First-principles data

Compound, Space group, Method, Remark, Result
rock-salt AlN, -, DFT-PBE, -, unit cell volume 67.89 Å³; number of atoms in the cell 8
Sc3AlC4, Immm, DFT-PBEsol, -, unit-cell volume 181.1 Å³; number of atoms in the cell 16; volume per atom 11.32 Å³
Co3Pt2Pd2Ni, P-4m2, DFT-r2SCAN, -, unit cell volume 105.9 Å³; number of formula units Z 1
CoAs, P63/mmc, DFT-r2SCAN, -, conventional cell volume (Z = 2) 54.16 Å³
Pt3Ni3GeSi5, P4mm, DFT-PBEsol, -, unit cell volume (Z = 1) 158.3 Å³
CrMn2Br6, C2/m, r²SCAN+rVV10, -, volume of the conventional unit cell (Z = 2) 478.1 Å³; volume per atom 26.56 Å³
ZnV3(P2O7)2, P2_1/c, r²SCAN+U, -, unit cell volume (Z = 2) 478.7 Å³
NaBa2Tl9, P4/mmm, DFT-PBEsol, -, conventional cell volume 359.2 Å³; number of formula units Z 1
BaSrZrMnO6, F-43m, DFT-HSE06, not the ground state, cell volume 506.5 Å³; number of atoms in the cell 40
Ag6MnGeS8, F-43m, DFT-r2SCAN, -, cell volume V 1410 Å³; number of atoms in the cell 64
InAuSb2, P3m1, r²SCAN+rVV10, -, unit-cell volume 124.8 Å³; number of atoms in the cell 4
chalcopyrite CuGaS2, -, r²SCAN+rVV10+SOC, -, cell volume V (16 atoms) 294.0 Å³; volume per atom 18.38 Å³
Sc2Zn, Cmcm, DFT-PBEsol, -, unit-cell volume 236.8 Å³; number of atoms in the cell 12
FeCo3, Pm-3m, DFT-PBEsol, -, unit cell volume (4 atoms) 42.26 Å³; volume per atom 10.57 Å³
Ba2SrAl2SnO9, P-3m1, N12, -, unit cell volume 181.8 Å³; number of formula units Z 1
MgAg2Zn3, C2/m, DFT-r2SCAN, -, unit cell volume (24 atoms) 380.6 Å³; volume per atom 15.86 Å³
Sr2Au, Cmce, PET-MAD-S 1.6 (machine-learned potential), -, unit cell volume 494.5 Å³; number of atoms in the cell 12
ReCuPt4Ga2, R-3m, DFT-r2SCAN, doubtful, unit-cell volume (hexagonal axes) 354.5 Å³; number of atoms in the cell 24; volume per atom 14.77 Å³
AuCuBrI, P3m1, WC, -, cell volume 111.3 Å³; number of atoms in the cell 4; volume per atom 27.83 Å³
Zn3Ga2Al3, Cmcm, DFT-r2SCAN, -, cell volume 536.0 Å³; number of atoms in the cell 32
Pt5CdP, P4/mmm, DFT-PBEsol, -, conventional cell volume 108.1 Å³; number of atoms in the cell 7; volume per atom 15.44 Å³
Pb4TeS3, Pm-3m, DFT (LDA), -, volume of the conventional unit cell 216.4 Å³; number of formula units Z 1
LaLuZr2O7, Imma, r²SCAN+rVV10, -, cell volume V 592.8 Å³; number of formula units Z 4
RhPd, I4_1/amd, MACE-MPA-0 (machine-learned potential), -, unit cell volume (8 atoms) 117.7 Å³
MnIr3Al2, P4/mmm, DFT-r2SCAN, not the ground state, cell volume 82.06 Å³; number of formula units Z 1
MoRhAg, Imm2, DFT-PBEsol, -, unit cell volume (6 atoms) 89.19 Å³
RbSbF6, P42/mcm, DFT-r2SCAN, -, cell volume V 292.8 Å³; number of formula units Z 2
ZnGeO3, Pnma, rigid-ion Morse (force field), -, cell volume V 185.5 Å³; number of formula units Z 4; volume per atom 9.277 Å³
Pt3Zn, I4/mmm, r²SCAN-L, -, cell volume (Z = 2) 122.1 Å³; volume per atom 15.26 Å³
BaSb3, P2_1/c, revTPSS, -, cell volume (Z = 4) 571.5 Å³
ZrTa2C, I4/mmm, DFT-r2SCAN, -, cell volume 130.2 Å³; number of atoms in the cell 8
Ag3MnF7, Cm, PET-OMat-S (machine-learned potential), -, volume of the unit cell 329.1 Å³; number of formula units Z 2